Calculated properties

Free carriers (electrons) in In2Cu2SiS6 [Cc] was studied in HSE06+SOC, where its highest power factor over relaxation time (300 K) equals 2.0 ×10¹⁰ W/(m K² s), its highest power factor over relaxation time (600 K) equals 5.4 ×10¹⁰ W/(m K² s) and its highest power factor over relaxation time (900 K) equals 9.4 ×10¹⁰ W/(m K² s). Within DFT-r2SCAN, Ca2Rh3Cu intermetallic [R-3m] is found to have a field gradient Vzz (Cu) of -4.62 ×10²¹ V/m², a field gradient's asymmetry (Cu) of 0.00, a quadrupole coupling size (Cu) of 24.6 MHz and a highest NQR line (Cu) of 12.3 MHz. Within DFT-r2SCAN, ScAu2Al [Fm-3m] is found to have a bulk modulus of 129 GPa. Within DFT-r2SCAN, NaBa3RhO6 [R-3c] is found to have a volume of 15.9 Å³/atom.